compound & space group & functional & result \\
\hline
Cd$_2$SrCs$_3$Cl$_9$ & #164 & r2SCAN+rVV10 & Bader volume averaged over Cs sites 38.9 Å3; Bader volume averaged over Sr sites 17.6 Å3; Bader volume averaged over Cd sites 15.4 Å3; Bader volume averaged over Cl sites 32.5 Å3 \\
Hf2FePtSb2 & I-42d & r²SCAN & slope of E$_g$ versus pressure 7.3 meV/GPa; calculated band gap volume deformation potential -1.12 eV; calculated direct-gap volume deformation potential a$_V$ -1.85 eV; bulk modulus −V(∂P/∂V) 153 GPa \\
U(C$_2$O$_4$)$_2$·2H$_2$O & #15 & r2SCAN+rVV10 shifted to the HSE06 gap & threshold energy for direct absorption of 1 per micrometer 3.17 eV; calculated onset energy in excess of the band gap E$_g$ 0.01 eV; threshold energy for direct absorption of 10 per micrometer 5.81 eV; linear absorption coefficient (direct transitions, 589 nm) 0.00 per μm; η$_{max}$ of an ideal 0.5 μm thick solar cell (direct transitions only) 2.1 % \\
Ti$_{2}$MnNiPt$_{2}$Al$_{2}$ & P-4m2, no. 115 & r²SCAN & Ti 3d electron count per atom (filled states) 2.9; Ti 3d-band center vs. E$_F$ (occupied states) -3.00 eV; Mn 3d electron count per atom (filled states) 6.1; Mn 3d-band center vs. E$_F$ (occupied states) -1.65 eV; Ni 3d electron count per atom (filled states) 8.9; Ni 3d-band center vs. E$_F$ (occupied states) -2.08 eV \\
La2Sb on GaSb(001) & - & r²SCAN & γ$_{int}$ -0.91 J/m2 \\
CuIr$_2$Ta & #139 & r²SCAN & Ta 5d contribution to N(E$_F$) in states per eV per Ta atom 0.35; Ir 5d contribution to N(E$_F$) in states per eV per Ir atom 0.51; Cu 3d contribution to N(E$_F$) in states per eV per Cu atom 0.17 \\
SnNi$_6$La$_{12}$ & #204 & r²SCAN & Im ε$_{inter}$ at ħω = 0.5 eV 74; Im ε$_{inter}$ at ħω = 0.75 eV 56; Im ε$_{inter}$ at ħω = 1 eV 47; Im ε$_{inter}$ at ħω = 1.25 eV 35; Im ε$_{inter}$ at ħω = 1.5 eV 25; Im ε$_{inter}$ at ħω = 2 eV 17 \\
AgYAs & #187 & PET-OMat-S (machine-learned potential) & atomic volume 22 Å³/atom \\